Simulation summary

AlK3Sb2 (space group Ibam, #72) | hybrid DFT (HSE06) | theoretical least direct gap 1.52 eV
MoTa2N3 (space group Pmc2_1, #26) | DFT (r2SCAN) | density of states within about 0.4 eV of the Fermi level 0.411 states/eV per atom
cobalt sesquioxide (Co2O3) (space group Pbca, #61) | r2SCAN+U | elastic constant (C44) 149 GPa | elastic constant (C55) 163 GPa | elastic constant (C66) 220 GPa
La2TeS2 (space group P-3m1, #164) | DFT (r2SCAN) | density 5.11 g/cm³ | energy above competing phases -40 meV/atom | cohesive energy 5.55 eV/atom
InBa5I4 (space group I4/m, #87) | r2SCAN+rVV10 | states at Fermi level with spin-orbit coupling 0.33 per eV per atom
(110)-oriented C20H12Cd3N14S6 surface (space group P-1, #2), S (out of CS) termination above C (out of CS) and CdCN, from the bulk band edges | r2SCAN+rVV10 | surface electron affinity 4.10 eV
SnAu5Si (space group P4/mmm, #123) | DFT (r2SCAN) | states at Fermi level with spin-orbit coupling 0.33 per eV per atom
BPSe4 (space group I222, #23) | r2SCAN+rVV10 | mean phonon frequency (B) 557 cm-1 | mean phonon frequency (P) 381 cm-1 | mean phonon frequency (Se) 144 cm-1